V12PtGe3 in Pmmm; DFT (r2SCAN); Fermi-level DOS projected onto V 3d orbitals (per eV per V atom): 1.17; Fermi-level DOS projected onto Pt 5d orbitals (per eV per Pt atom): 0.23; Fermi-level DOS projected onto Ge 4s orbitals (per eV per Ge atom): 0.016; Fermi-level DOS projected onto Ge 4p orbitals (per eV per Ge atom): 0.15
LaScPt2Ga2 in P-3m1; DFT (r2SCAN); Fermi-level DOS projected onto La 5d orbitals (per eV per La atom): 0.63; Fermi-level DOS projected onto La 4f orbitals (per eV per La atom): 0.099; Fermi-level DOS projected onto Sc 3d orbitals (per eV per Sc atom): 0.64; Fermi-level DOS projected onto Pt 5d orbitals (per eV per Pt atom): 0.22; Fermi-level DOS projected onto Ga 4s orbitals (per eV per Ga atom): 0.022; Fermi-level DOS projected onto Ga 4p orbitals (per eV per Ga atom): 0.64
ScNi4Ga2Al in R-3m; DFT (r2SCAN); Fermi-level DOS projected onto Sc 3d orbitals (per eV per Sc atom): 0.45; Fermi-level DOS projected onto Ni 3d orbitals (per eV per Ni atom): 0.49; Fermi-level DOS projected onto Ga 4s orbitals (per eV per Ga atom): 0.059; Fermi-level DOS projected onto Ga 4p orbitals (per eV per Ga atom): 0.34; Fermi-level DOS projected onto Al 3p orbitals (per eV per Al atom): 0.14
CaOs2P2 in I4/mmm; DFT (r2SCAN); Fermi-level DOS projected onto Ca 3d orbitals (per eV per Ca atom): 0.15; Fermi-level DOS projected onto Os 5d orbitals (per eV per Os atom): 0.30; Fermi-level DOS projected onto P 3p orbitals (per eV per P atom): 0.11
UNi2Ru in P4/mmm; DFT (r2SCAN); Fermi-level DOS projected onto U 6d orbitals (per eV per U atom): 0.047; Fermi-level DOS projected onto U 5f orbitals (per eV per U atom): 1.32; Fermi-level DOS projected onto Ni 3d orbitals (per eV per Ni atom): 0.082; Fermi-level DOS projected onto Ru 4d orbitals (per eV per Ru atom): 0.074
ThRu2Si2 in I4/mmm; DFT (r2SCAN); Fermi-level DOS projected onto Th 6d orbitals (per eV per Th atom): 0.55; Fermi-level DOS projected onto Th 5f orbitals (per eV per Th atom): 0.21; Fermi-level DOS projected onto Ru 4d orbitals (per eV per Ru atom): 0.40; Fermi-level DOS projected onto Si 3p orbitals (per eV per Si atom): 0.19
Sr2FeVO6 in P4/mmm; r2SCAN+U; Fermi-level DOS projected onto Sr 4d orbitals (per eV per Sr atom): 0.002; Fermi-level DOS projected onto Fe 3d orbitals (per eV per Fe atom): 0.17; Fermi-level DOS projected onto V 3d orbitals (per eV per V atom): 0.31; Fermi-level DOS projected onto O 2p orbitals (per eV per O atom): 0.089
HfZr2Ni2Rh2As4 in Pm; DFT (r2SCAN); Fermi-level DOS projected onto Hf 5d orbitals (per eV per Hf atom): 0.53; Fermi-level DOS projected onto Zr 4d orbitals (per eV per Zr atom): 0.85; Fermi-level DOS projected onto Ni 3d orbitals (per eV per Ni atom): 0.63; Fermi-level DOS projected onto Rh 4d orbitals (per eV per Rh atom): 1.07; Fermi-level DOS projected onto As 4s orbitals (per eV per As atom): 0.020; Fermi-level DOS projected onto As 4p orbitals (per eV per As atom): 0.35
Na3CeSn2S6 in C2/m; DFT (r2SCAN); Fermi-level DOS projected onto Ce 5d orbitals (per eV per Ce atom): 0.26; Fermi-level DOS projected onto Ce 4f orbitals (per eV per Ce atom): 1.59; Fermi-level DOS projected onto Sn 5s orbitals (per eV per Sn atom): 0.62; Fermi-level DOS projected onto Sn 5p orbitals (per eV per Sn atom): 0.018; Fermi-level DOS projected onto S 3p orbitals (per eV per S atom): 0.30
YInBi in I4/mmm; r2SCAN+rVV10; Fermi-level DOS projected onto Y 4d orbitals (per eV per Y atom): 0.56; Fermi-level DOS projected onto In 5s orbitals (per eV per In atom): 0.082; Fermi-level DOS projected onto In 5p orbitals (per eV per In atom): 0.35; Fermi-level DOS projected onto Bi 6s orbitals (per eV per Bi atom): 0.015; Fermi-level DOS projected onto Bi 6p orbitals (per eV per Bi atom): 0.32
NaMnTiS4 in P2/m; DFT (r2SCAN); Fermi-level DOS projected onto Mn 3d orbitals (per eV per Mn atom): 0.30; Fermi-level DOS projected onto Ti 3d orbitals (per eV per Ti atom): 0.33; Fermi-level DOS projected onto S 3p orbitals (per eV per S atom): 0.15
CePdIn5 in P4/mmm; DFT (r2SCAN); Fermi-level DOS projected onto Ce 5d orbitals (per eV per Ce atom): 0.51; Fermi-level DOS projected onto Ce 4f orbitals (per eV per Ce atom): 1.21; Fermi-level DOS projected onto Pd 4d orbitals (per eV per Pd atom): 0.19; Fermi-level DOS projected onto In 5s orbitals (per eV per In atom): 0.080; Fermi-level DOS projected onto In 5p orbitals (per eV per In atom): 0.27
Co2RhSn3 in Cmmm; DFT (r2SCAN); Fermi-level DOS projected onto Co 3d orbitals (per eV per Co atom): 0.48; Fermi-level DOS projected onto Rh 4d orbitals (per eV per Rh atom): 0.26; Fermi-level DOS projected onto Sn 5s orbitals (per eV per Sn atom): 0.024; Fermi-level DOS projected onto Sn 5p orbitals (per eV per Sn atom): 0.19
Cr2NiRh5 in I4/mmm; DFT (r2SCAN); Fermi-level DOS projected onto Cr 3d orbitals (per eV per Cr atom): 1.05; Fermi-level DOS projected onto Ni 3d orbitals (per eV per Ni atom): 1.02; Fermi-level DOS projected onto Rh 4d orbitals (per eV per Rh atom): 0.95
Mg2NiRh in Fm-3m; DFT (r2SCAN); Fermi-level DOS projected onto Ni 3d orbitals (per eV per Ni atom): 0.65; Fermi-level DOS projected onto Rh 4d orbitals (per eV per Rh atom): 0.51
Zr3TiRu4 in Pmmm; DFT (r2SCAN); Fermi-level DOS projected onto Zr 4d orbitals (per eV per Zr atom): 0.22; Fermi-level DOS projected onto Ti 3d orbitals (per eV per Ti atom): 0.34; Fermi-level DOS projected onto Ru 4d orbitals (per eV per Ru atom): 0.16